Computed values

MgPt2 [Fd-3m, #227] by EAM (force field) → conventional cell volume 398.3 Å³, number of formula units Z 8